First-principles data

Crystal & Symmetry & Case & Functional & Result & measured \\
\hline
In2Zn5S8 & I-4m2, no. 119 & - & HSE06 & computed band gap E_g 2.63 eV & In2Zn5S8 (hexagonal): band gap = 2.84 eV \\
potassium octahydrotriborate (KB3H8) & P21/m, no. 11 & - & r2SCAN & lattice vibrational free energy at 50 K 196 meV per atom; lattice vibrational free energy at 100 K 194 meV per atom; lattice vibrational free energy at 200 K 187 meV per atom; lattice vibrational free energy at 298 K 177 meV per atom; lattice vibrational free energy at 600 K 124 meV per atom; lattice vibrational free energy at 1000 K 17 meV per atom & - \\
CaY2AlN & P4/mmm & - & r2SCAN & EFG V_zz (Ca) -6.21 ×10²¹ V/m²; EFG asymmetry parameter η at the Ca site 0.00; magnitude of the Ca quadrupole coupling constant 6.12 MHz; maximum calcium nuclear quadrupole resonance (NQR) frequency 1.31 MHz; EFG V_zz (Y) -16.3 ×10²¹ V/m²; EFG asymmetry parameter η at the Y site 0.10 & - \\
Ag2CdSiTe3S & Cm & at 300 K & r2SCAN+rVV10 & phonon thermal conductivity in the a direction inside one 100 nm grain 0.47 W/(m·K); b-axis κ_ph within one 100 nm crystallite 0.46 W/(m·K); κ_L along c in a single 100 nm grain 0.43 W/(m·K) & - \\